First-principles data

Compound, Symmetry, Functional, Remark, Result
C6Ta5Zr, P-3m1, PET-OMat-S (machine-learned potential), -, cell volume V (Z = 1) 137.8 Å³
SnGe3Se4, Cmmm, PET-OMAD-S (machine-learned potential), -, cell volume V 362.3 Å³; number of atoms in the cell 16
C2GeSi5, P3m1, MACE-MPA-0 (machine-learned potential), -, unit cell volume 120.6 Å³; number of formula units Z 1
As2KNaZn2, P-3m1, PBEsol, -, volume of the conventional unit cell (6 atoms) 141.2 Å³; volume per atom 23.53 Å³
CaTi3N4, C2/m, r2SCAN, -, conventional cell volume (16 atoms) 167.2 Å³
CoRu3Si10Ti, R3m, PBE, -, cell volume V (hexagonal axes) 673.1 Å³; number of atoms in the cell 45
CNbSiW, R3m, PBE, -, unit-cell volume (hexagonal axes) 164.6 Å³; number of atoms in the cell 12; volume per atom 13.72 Å³
body-centered cubic nickel, -, r2SCAN, -, unit cell volume 21.24 Å³; number of atoms in the cell 2
NbSe2Te4W2, P3m1, optPBE-vdW, -, unit-cell volume (Z = 1) 236.4 Å³; volume per atom 26.27 Å³
Ca2CdMgP4Sr2, Cm, PBEsol, -, volume of the conventional unit cell (20 atoms) 484.1 Å³
AlO3Sn, P-31m, PBEsol, -, cell volume (Z = 2) 138.5 Å³
Mn9O16Zn3, P-4m2, r2SCAN, -, unit cell volume 303.5 Å³; number of atoms in the cell 28
Mn6N, C2/m, r2SCAN, -, cell volume V 184.4 Å³; number of atoms in the cell 14; volume per atom 13.17 Å³
AgCu2Sn, Pmmn, PET-MAD-S 1.6 (machine-learned potential), -, cell volume V 125.6 Å³; number of atoms in the cell 8; volume per atom 15.69 Å³
antifluorite lithium sulphide, Fm-3m, HSE06+D3, -, cell volume V (12 atoms) 168.8 Å³; volume per atom 14.07 Å³
Ni2N (dinickel nitride), Pbcn, SevenNet-0 (machine-learned potential), doubtful: it relaxed to a cell whose proportions differ from the given one's by over 8%, cell volume (Z = 4) 112.9 Å³; volume per atom 9.411 Å³
KPdSb2, R3m, r²SCAN+rVV10, -, "conventional cell volume (hexagonal axes, 12 atoms) 343.3 Å³"
GaTe2Y3, Immm, r2SCAN, -, volume of the conventional unit cell (12 atoms) 341.2 Å³
RhPt2Ni2Al5, P4/mmm, PET-OMat-S (machine-learned potential), -, unit cell volume (Z = 1) 134.2 Å³
MgS4TeZn4, Imm2, PET-OMat-S (machine-learned potential), -, unit cell volume (20 atoms) 450.8 Å³
HfSi3O8, C2/m, PBE, -, unit cell volume 218.8 Å³; number of formula units Z 2
GeMoSi3W, Amm2, PET-OMAD-S (machine-learned potential), -, unit cell volume 164.5 Å³; number of formula units Z 2
Br3Cs2Rb, P-3m1, MACE-MPA-0 (machine-learned potential), -, unit cell volume (Z = 1) 283.2 Å³; volume per atom 47.20 Å³
RbTi2Cl8, P-1, r²SCAN+U+rVV10, -, unit-cell volume 316.0 Å³; number of atoms in the cell 11; volume per atom 28.73 Å³
Ba9Ge4O, I4/m, HSE06, -, cell volume 1019 Å³; number of atoms in the cell 28
NaCeIn2I6, R3, r²SCAN+U, -, "unit-cell volume (hexagonal axes, Z = 3) 1353 Å³"
Li8PbO6 (octalithium plumbate), R-3, PBEsol, -, conventional cell volume (hexagonal axes) 415.1 Å³; number of formula units Z 3
NbNiSi2, P4/nmm, r2SCAN, -, unit cell volume (Z = 2) 109.7 Å³
F6SnSr, R-3, r2SCAN, -, "unit cell volume (hexagonal axes, 24 atoms) 478.8 Å³"
In2Li5S8V, P-42m, HSE06, -, cell volume V (Z = 1) 346.1 Å³; volume per atom 21.63 Å³
K2Cd(CN)4 (potassium tetracyanocadmate), Fd-3m, PBE+D3, -, conventional cell volume 2137 Å³; number of formula units Z 8
CSeZn3, R32, rev-vdW-DF2, -, "unit-cell volume (hexagonal axes, Z = 6) 504.3 Å³"